crystal  symmetry  functional  result
Ag1 Al2 Cu1 Se4  I-42m  r2SCAN meta-GGA  unit cell volume (Z = 2) 368.5 Å³
Ca2 Ni1 O6 W1  C2/m  r2SCAN+U  conventional cell volume 231.2 Å³; number of formula units Z 2
Ge5 Si4 Sn1  Cm  SevenNet-l3i5 (machine-learned potential)  volume of the unit cell (20 atoms) 463.2 Å³; volume per atom 23.16 Å³
ZnN6  P21/c  r2SCAN+D3(BJ)-ATM  unit cell volume 379.2 Å³; number of formula units Z 4